DFT results

Within r2SCAN+U, Fe2O(SO4)2 in C2/m is found to have a maximum magnetic moment on an individual atom of 3.98 μB, a magnetization of 0.00 T and a magnetic energy difference ΔE = E_other − EFM (lowest-energy other order) of -151 meV per magnetic atom. Within HSE, Cd2AlNS2 in Cmc21 is found to have a calculated bandgap energy of 2.62 eV. RaCeS3 in Pnma was studied in r2SCAN+rVV10, where its cell volume per atom equals 29.1 Å³ per atom. C5H8O7P2S2 in C2/c was studied in r2SCAN+rVV10, where its principal EFG component Vzz at the P site equals 4.05 ×10²¹ V/m², its phosphorus electric field gradient (EFG) asymmetry parameter equals 0.74, its principal EFG component Vzz at the S site equals 17.1 ×10²¹ V/m², its sulfur electric field gradient (EFG) asymmetry parameter equals 0.87, its magnitude of the S quadrupole coupling constant equals 28.6 MHz and its highest NQR transition frequency for S equals 16.0 MHz. Within r²SCAN, Ta3Co8Al in P3m1 is found to have a ρλ product along the least favorable axis of 16.6 ×10⁻¹⁶ Ω m² and a transport spin polarization Pt of -11 %. Within r²SCAN, Hf4Fe7Si6 in Im-3m is found to have a total DOS at the Fermi energy calculated with SOC of 0.56 per eV per atom and a spin-orbit-corrected cohesive energy E_coh of 5.45 eV atom⁻¹. Within vdW-DF2, gamma-WO3 (remark: it relaxed far from the starting structure) is found to have a calculated bandgap energy of 1.61 eV. Experimentally, it has a band gap of 2.7 eV (n-type). Within r²SCAN, WP2 in C2/m is found to have an electron-phonon coupling parameter λep of 0.37, a partial λ of the lowest three phonon branches relative to λ_tot of 29 %, a Tc of 0.24 K, a Tc (anisotropic) of 0.25 K, a McMillan Tc of 0.28 K and an Allen-Dynes superconducting critical temperature of 0.29 K. Mn2HfAl in Fm-3m was studied in r²SCAN, where its cell volume per atom equals 15.5 Å³ per atom. LaYO3 in P21/m was studied in PET-MAD-S 1.6 (machine-learned potential), where its cell volume per atom equals 18.7 Å³ per atom. Within r2SCAN+rVV10 with HSE06 band edges, the YNiBi (110) [F-43m]/LaAlO3 (110) [Pm-3m] interface is found to have a VBO (YNiBi − LaAlO3) of 4.04 eV and a CBO (YNiBi − LaAlO3) of -0.61 eV. Within r²SCAN, Sc5Ni2Ir in I4/mcm is found to have a volume-normalised absorption cross-section of a small spherical particle in water over 400–700 nm of 15 μm²/μm³ and a volume-normalised absorption cross-section of a small spherical particle in water over 700–1350 nm of 6.2 μm²/μm³. Within r2SCAN+U, a neutral cobalt vacancy (VCo) in Co3(BO3)2 in Pnnm (site 2a at 0 0 0, Co-rich) is found to have a change in total magnetization of -5 μB. Within r²SCAN, TaRh6Be5 in Immm is found to have a ρλ product along the least favorable axis of 22.3 ×10⁻¹⁶ Ω m². Within GGA-PBEsol, LiBa4Ga5Se12 in P-421c is found to have a calculated minimum direct band gap of 1.84 eV. Within r2SCAN+rVV10 and r2SCAN, Y7CoI12 in R-3 is found to have a mean longitudinal optical phonon energy of 19 meV. Within r²SCAN, ScMgIrPd in P4mm is found to have a mean Sc Bader volume of 9.8 Å3, a mean Mg Bader volume of 5.3 Å3, a mean Ir Bader volume of 25.7 Å3 and a mean Pd Bader volume of 23.8 Å3. Within r²SCAN, Pr2Fe2O3Se2 in I4/mmm (remark: 4f levels left out) is found to have a hull distance of 43 meV atom⁻¹, a ρ of 6.48 g cm⁻³ and a net moment of the non-4f electrons of 0.00 μB per formula unit. Within r2SCAN + spin-orbit coupling, electron transport in Al3BC in P63/mmc (remark: The undoped crystal's own electrons and holes change the coefficient by 10 μV/K or more up to 10¹⁹ per cm³ at 900 K, and the second set's often at heavier doping and lower temperature too. Those values hang on the gap, and on giving electrons and holes the same relaxation time. r2SCAN usually makes a gap too narrow. HSE06 gives these bands a gap of 0.99 eV) is found to have a peak τ-scaled power factor σS²/τ at 300 K of 8.7 ×10¹⁰ W/(m K² s), a peak τ-scaled power factor σS²/τ at 600 K of 30 ×10¹⁰ W/(m K² s) and a peak τ-scaled power factor σS²/τ at 900 K of 62 ×10¹⁰ W/(m K² s). Within r2SCAN+rVV10, C12H12N2O5SZn in P-1 is found to have an electron band mass of 9.70 m_0. AcReH9 in P63/mmc was studied in HSE, where its calculated E_gap with SO coupling equals 0.00 eV. The complex formed by nitrogen incorporated on the oxygen sublattice and an interstitial hydrogen atom (N_{O}–H_{i}) in cubic Y2O3 was studied in HSE (remark: the host may rearrange around N_O–H_i(+5); N_O–H_i(+5) may not be converged), where its E_bind ((N_{O}–H_{i})^5+ formed from N_{O}^4+ + H_{i}^+, > 0 is attractive) equals -1.09 eV. A native molybdenum interstitial (Mo_{i}) in BaMo3O10 in P21/c (in the growth that favours it most) was studied in r2SCAN with HSE06 band edges, where its E_form at the VBM (q = +6) equals -11.34 eV, its E_form at the VBM (q = +5) equals -9.84 eV, its E_form at the VBM (q = +3) equals -4.55 eV and its E_form at the VBM (q = +2) equals -1.84 eV. Within GGA-PBEsol, Al2AsSb in P-4m2 (-2.4% biaxial strain in the (001) plane) (remark: without LO-TO splitting) is found to have an ω_max(Γ) of 370 cm-1.